First-principles data

Q: What does DFT-LDA give for inverse spinel dizinc stannate (Imma) (remark: doubtful)?
A: The hole effective mass mh* harmonically averaged over directions is 2.333 mₑ.

Task: estimate the DFT (PBE) result for B3N2P (Imm2) (+1.6% uniaxial strain along [100], other dimensions held) (remark: doubtful).
Answer: hole effective mass mh* harmonically averaged over directions 0.394 mₑ

Q: What does DFT-LDA give for AlIn2N3 (I-4m2)?
A: The hole effective mass mh* harmonically averaged over directions is 0.223 mₑ.

Q: What does DFT (PBEsol) give for B2AsSb (R3m) (+3% strain along the [0001] axis, no transverse cell relaxation)?
A: The hole effective mass mh* harmonically averaged over directions is 0.228 mₑ, the strain-induced change in total energy is 11.93 meV per atom and the axial stress under uniaxial loading (tensile positive) is 7.968 GPa.

Q: What does r2SCAN meta-GGA give for BiAgK2Cl6 (Fm-3m)?
A: The hole effective mass mh* harmonically averaged over directions is 0.413 mₑ.

Task: estimate the PBE+D3(BJ) result for Br2Cl3F3 (Cm) (-3.6% [010] uniaxial strain) (remark: doubtful).
Answer: hole effective mass mh* harmonically averaged over directions 3.181 mₑ

Q: What does DFT (PBE) give for 15R-SiC (R3m)?
A: The hole effective mass mh* harmonically averaged over directions is 0.610 mₑ.
When SiC (phase not stated) is measured, the hole mass is 1 m_e.

Q: What does PBE+D3 give for antifluorite Li2Te (Fm-3m) (+1.2% uniaxial strain along [111]) (remark: doubtful)?
A: The hole effective mass mh* harmonically averaged over directions is 0.373 mₑ, the strain-induced change in total energy is 0.902 meV per atom and the axial stress under uniaxial loading (tensile positive) is 1.434 GPa.